DFT results

BiCuVO6 (space group #2) by r2SCAN+rVV10 -> cell volume V 246.8 Å³, number of atoms in the cell 18
Au2HPS4 (space group #1) by SevenNet-l3i5 (machine-learned potential) -> unit cell volume (Z = 1) 232.4 Å³, volume per atom 29.05 Å³
Cd3MgSe3Te (space group P3m1) by LDA -> unit-cell volume (8 atoms) 227.4 Å³
SrMgAgSn2 (space group F222) by LDA -> unit cell volume 499.1 Å³, number of formula units Z 4, volume per atom 24.95 Å³
Cr2P2O7 (space group #15) by r2SCAN+U -> cell volume V 532.8 Å³, number of formula units Z 4, volume per atom 12.11 Å³
HfTi3Co2Au2 (space group #8) by r2SCAN -> conventional cell volume 506.2 Å³, number of formula units Z 4
Bi2PtI2 (space group #87) by r2SCAN+rVV10 -> cell volume V 762.0 Å³, number of formula units Z 4, volume per atom 38.10 Å³
TaRh2B4 (space group #71) by HSE12 -> unit cell volume (Z = 2) 130.4 Å³